Calculated properties

r2SCAN meta-GGA run on tetragonal Fe5Ni2 in I4/mmm (remark: the magnetic order is undecided) finished: net moment = 2.16 μB per atom
r2SCAN+rVV10 with HSE06 band edges run on orthorhombic BeSiN2(100) covered by aragonite-type LaBO3(011) finished: valence offset (film less substrate) = -1.41 eV, conduction offset (film less substrate) = -1.18 eV
r2SCAN+rVV10 run on trigonal BaTa2Se6 in P-31m finished: nearest neighbours (Ta–Se) = 2.56 Å, nearest neighbours (Ba–Se) = 3.28 Å
r2SCAN meta-GGA run on orthorhombic Sc4BS3 in Cmmm finished: absorption of a small sphere in water (400 to 700 nm) = 21 μm²/μm³, absorption of a small sphere in water (700 to 1350 nm) = 9.3 μm²/μm³
r2SCAN+U run on monoclinic K3MnF6 in P2_1/c finished: energy of formation = -2.99 eV per atom
r2SCAN meta-GGA run on RaMoO4 in I41/a finished: electron mass (in the ab plane) = 1.7 m_e, electron mass (along c) = 9.3 m_e
r2SCAN meta-GGA run on tetragonal VFeIr6 in P4/mmm finished: states at the Fermi level = 0.86 per eV per atom
r2SCAN meta-GGA run on tetragonal BaCaMg2Ni in P4/mmm finished: field gradient Vzz (Ni) = 5.12 ×10²¹ V/m², field gradient's asymmetry (Ni) = 0.00, quadrupole coupling size (Ni) = 20.0 MHz, highest NQR line (Ni) = 10.0 MHz
r2SCAN+rVV10 run on monoclinic TlSr2Cl5 in P2_1/c finished: density = 4.24 g/cm³, energy above competing phases = -9 meV/atom, cohesive energy = 4.11 eV/atom
r2SCAN meta-GGA run on monoclinic Pd2GeS6 in C2/m finished: hole mass (harmonic mean over directions) = 1.113 m_e
r2SCAN meta-GGA run on La2PdPt2 in Immm finished: resistivity times mean free path along worst axis = 23.2 ×10⁻¹⁶ Ω m²
r2SCAN meta-GGA run on rhombohedral TlYbS2 in R-3m, temperature: 300 K finished: median speed (heat carriers along the best direction) = 1.3 km/s, median lifetime (heat carriers along the best direction) = 6.2 ps
r2SCAN+U run on brannerite-type MnV2O6 in C2/m finished: mean Bader charge (Mn) = 1.67 e, mean Bader charge (V) = 2.34 e, mean Bader charge (O) = -1.06 e
r2SCAN meta-GGA run on rhombohedral CaAu12In6 in R-3 finished: quadrupole coupling size (In) = 242 MHz, highest NQR line (In) = 37.4 MHz
r2SCAN meta-GGA run on monoclinic Rb2HPO4 in P2_1 finished: distance to the next valence band = 0.00 eV
r2SCAN meta-GGA run on orthorhombic LaNi3In6(010) in Pmmn, Ni-terminated, with a half layer of In, a half layer of In and LaNiIn2 beneath finished: surface energy = 1.28 J/m²